DFT results

| compound | symmetry | theory | remark | B/G | longitudinal sound velocity vL [km s⁻¹] | transverse elastic wave velocity vt [km s⁻¹] | mean sound velocity vm [km s⁻¹] | Debye temp. [K] | minimum lattice contribution to the thermal conductivity [W/(m·K)] |
|---|---|---|---|---|---|---|---|---|---|
| C9H13NOS2 | P21/m | r2SCAN+rVV10 | - | 2.11 | 3.58 | 1.93 | 2.15 | 305 | 0.94 |
| triclinic C12H12CdN12 | P-1 | r2SCAN+rVV10 | - | 2.66 | 3.78 | 1.89 | 2.12 | 285 | 0.86 |
| AgBiO2 | C2/m | r2SCAN | - | 3.72 | 2.85 | 1.27 | 1.43 | 161 | 0.43 |
| Cu3Al | Pmmm | r2SCAN | metallic, and in good metals electrons carry most of the heat | 3.59 | 5.25 | 2.37 | 2.67 | 346 | 1.1 |